At the r²SCAN level, ordered GeTe₀.₅S₀.₅ in P2₁/m, no. 11 shows a Vzz at the Te nucleus of 1.03 ×10²¹ V/m², a ηQ(Te) of 0.15, a Vzz at the S nucleus of -3.45 ×10²¹ V/m², a ηQ(S) of 0.86, a magnitude of the S quadrupole coupling constant of 5.79 MHz and a highest S NQR frequency of 3.23 MHz. At the r²SCAN level, K₂SrPbO₄ in P2/m, no. 10 shows a Vzz at the Sr nucleus of 10.3 ×10²¹ V/m², a ηQ(Sr) of 0.88, a magnitude of the Sr quadrupole coupling constant of 75.7 MHz, a highest Sr NQR frequency of 11.8 MHz, a Vzz at the Pb nucleus of -30.6 ×10²¹ V/m² and a ηQ(Pb) of 0.51. According to r²SCAN, AcMg₂Ag in Cmcm, no. 63 has a Vzz at the Ag nucleus of 11.3 ×10²¹ V/m² and a ηQ(Ag) of 0.11. At the r²SCAN+rVV10 level, Cs2SrThSe4 in P2/m shows a Vzz at the Sr nucleus of 3.04 ×10²¹ V/m², a ηQ(Sr) of 0.30, a magnitude of the Sr quadrupole coupling constant of 22.4 MHz, a highest Sr NQR frequency of 3.71 MHz, a Vzz at the Th nucleus of 17.7 ×10²¹ V/m² and a ηQ(Th) of 0.90. According to r²SCAN+rVV10, Rb₂Al₂Si₃S₁₀ in Fdd2, no. 43 has a Vzz at the Rb nucleus of 1.64 ×10²¹ V/m², a ηQ(Rb) of 0.19, a magnitude of the Rb quadrupole coupling constant of 5.31 MHz, a highest Rb NQR frequency of 2.67 MHz, a Vzz at the Al nucleus of 1.08 ×10²¹ V/m² and a ηQ(Al) of 0.36. At the r²SCAN level, K₃Sc₃TiS₈ in R3̄m, no. 166 shows a Vzz at the K nucleus of -2.85 ×10²¹ V/m², a ηQ(K) of 0.36, a magnitude of the K quadrupole coupling constant of 4.15 MHz, a highest K NQR frequency of 2.12 MHz, a Vzz at the Sc nucleus of 0.64 ×10²¹ V/m² and a ηQ(Sc) of 0.78. At the r²SCAN level, ZrRuAs in P-62m shows a Vzz at the Zr nucleus of -4.09 ×10²¹ V/m², a ηQ(Zr) of 0.43, a magnitude of the Zr quadrupole coupling constant of 17.4 MHz, a highest Zr NQR frequency of 5.05 MHz, a Vzz at the Ru nucleus of -4.01 ×10²¹ V/m² and a ηQ(Ru) of 0.74. At the r²SCAN level, Ca₂SnBiN in P4/mmm, no. 123 shows a Vzz at the Bi nucleus of -52.6 ×10²¹ V/m², a ηQ(Bi) of 0.00, a magnitude of the Bi quadrupole coupling constant of 537 MHz, a highest Bi NQR frequency of 89.5 MHz, a Vzz at the N nucleus of 6.78 ×10²¹ V/m² and a ηQ(N) of 0.00. According to r²SCAN, Ce₂Pt₂Pb in P4/mbm, no. 127 has a Vzz at the Pb nucleus of 7.43 ×10²¹ V/m². According to r²SCAN+rVV10, Tl₃ThCl₇ in Cm, no. 8 has a Vzz at the Th nucleus of 7.17 ×10²¹ V/m², a ηQ(Th) of 0.71, a magnitude of the Th quadrupole coupling constant of 539 MHz and a highest Th NQR frequency of 150 MHz. According to r²SCAN, cubic perovskite LiBaH₃ has a Vzz at the Li nucleus of 0.00 ×10²¹ V/m², a Vzz at the Ba nucleus of 0.00 ×10²¹ V/m², a Vzz at the H nucleus of 0.105 ×10²¹ V/m², a ηQ(H) of 0.00, a magnitude of the H quadrupole coupling constant of 0.0073 MHz and a highest H NQR frequency of 0.0055 MHz. According to r²SCAN, YMg₂Au₄Sn in R3̄m, no. 166 has a Vzz at the Sn nucleus of 7.02 ×10²¹ V/m² and a ηQ(Sn) of 0.00. According to r²SCAN, Mn₂Ni₄GaAl in P4/mmm, no. 123 has a Vzz at the Ni nucleus of -2.36 ×10²¹ V/m², a ηQ(Ni) of 0.05, a magnitude of the Ni quadrupole coupling constant of 9.26 MHz, a highest Ni NQR frequency of 4.63 MHz, a Vzz at the Ga nucleus of 0.86 ×10²¹ V/m² and a ηQ(Ga) of 0.00. At the r²SCAN+rVV10 level, C8H12Br2O4 in P21/c shows a Vzz at the Br nucleus of 74.6 ×10²¹ V/m², a ηQ(Br) of 0.03, a magnitude of the Br quadrupole coupling constant of 557 MHz and a highest Br NQR frequency of 278 MHz. According to r²SCAN, RbK₂AgO₂ in Pnnm, no. 58 has a Vzz at the Rb nucleus of 13.0 ×10²¹ V/m², a ηQ(Rb) of 0.25, a magnitude of the Rb quadrupole coupling constant of 41.9 MHz, a highest Rb NQR frequency of 21.1 MHz, a Vzz at the K nucleus of 4.73 ×10²¹ V/m² and a ηQ(K) of 0.12. At the r²SCAN level, Y₃Ni₆Al₂ in Im3̄m, no. 229 shows a Vzz at the Al nucleus of 2.05 ×10²¹ V/m², a ηQ(Al) of 0.00, a magnitude of the Al quadrupole coupling constant of 7.25 MHz and a highest Al NQR frequency of 2.17 MHz. At the r²SCAN+rVV10 level, RbBiGe₂Cl₈ in P1̄, no. 2 shows a Vzz at the Rb nucleus of -5.29 ×10²¹ V/m², a ηQ(Rb) of 0.38, a magnitude of the Rb quadrupole coupling constant of 17.1 MHz, a highest Rb NQR frequency of 8.74 MHz, a Vzz at the Bi nucleus of -17.8 ×10²¹ V/m² and a ηQ(Bi) of 0.78. At the r²SCAN+rVV10 level, CsRbHfCl₆ in P3̄1c, no. 163 shows a Vzz at the Cl nucleus of 6.53 ×10²¹ V/m², a ηQ(Cl) of 0.11, a magnitude of the Cl quadrupole coupling constant of 12.9 MHz and a highest Cl NQR frequency of 6.46 MHz. At the r²SCAN+U level, LaMo₂F₁₁ in Ibam, no. 72 shows a Vzz at the La nucleus of -5.03 ×10²¹ V/m², a ηQ(La) of 0.86, a magnitude of the La quadrupole coupling constant of 25.1 MHz, a highest La NQR frequency of 4.95 MHz, a Vzz at the Mo nucleus of 14.3 ×10²¹ V/m² and a ηQ(Mo) of 0.74. At the r²SCAN level, NaTlCd₂O₄ in I4/mmm, no. 139 shows a Vzz at the Na nucleus of 1.14 ×10²¹ V/m², a ηQ(Na) of 0.00, a magnitude of the Na quadrupole coupling constant of 2.86 MHz, a highest Na NQR frequency of 1.43 MHz, a Vzz at the Tl nucleus of -20.8 ×10²¹ V/m² and a ηQ(Tl) of 0.00. According to r²SCAN+rVV10, LuSeBr in Pmmn, no. 59 has a Vzz at the Lu nucleus of 3.39 ×10²¹ V/m², a ηQ(Lu) of 0.76, a magnitude of the Lu quadrupole coupling constant of 286 MHz, a highest Lu NQR frequency of 57.5 MHz, a Vzz at the Se nucleus of 2.85 ×10²¹ V/m² and a ηQ(Se) of 0.17. According to r²SCAN, V₄CrPt₅ in P4/mmm, no. 123 has a Vzz at the Cr nucleus of -1.38 ×10²¹ V/m², a ηQ(Cr) of 0.00, a magnitude of the Cr quadrupole coupling constant of 5.00 MHz and a highest Cr NQR frequency of 2.50 MHz. At the r²SCAN level, Ca2Ni3ZnAs4 in P-4m2 shows a Vzz at the Ca nucleus of 0.79 ×10²¹ V/m², a ηQ(Ca) of 0.56, a magnitude of the Ca quadrupole coupling constant of 0.780 MHz, a highest Ca NQR frequency of 0.162 MHz, a Vzz at the Zn nucleus of -0.22 ×10²¹ V/m² and a ηQ(Zn) of 0.00. At the r²SCAN+rVV10 level, C₁₂H₁₄O₄S in P2₁, no. 4 shows a Vzz at the S nucleus of -19.0 ×10²¹ V/m², a ηQ(S) of 0.25, a magnitude of the S quadrupole coupling constant of 31.9 MHz and a highest S NQR frequency of 16.1 MHz. At the r²SCAN level, NaLaNb₄O₁₂ in I4/mmm, no. 139 shows a Vzz at the Na nucleus of 0.035 ×10²¹ V/m², a ηQ(Na) of 0.00, a magnitude of the Na quadrupole coupling constant of 0.089 MHz, a highest Na NQR frequency of 0.044 MHz, a Vzz at the La nucleus of -1.57 ×10²¹ V/m² and a ηQ(La) of 0.00.